K$_2$Sb$_2$Al$_2$O$_7$ (No. 164) / r2SCAN+rVV10 / unit cell volume 218.1 Å³ / number of formula units Z 1
Na$_3$Ta$_6$W$_8$H$_{15}$ (No. 139) / r²SCAN / volume of the conventional unit cell 705.9 Å³ / number of formula units Z 2
Co$_2$RuPdCu$_3$ (No. 42) / r²SCAN / unit cell volume (28 atoms) 343.1 Å³
MnCuP (No. 216) / r2SCAN+rVV10 / volume of the unit cell 172.8 Å³ / number of atoms in the cell 12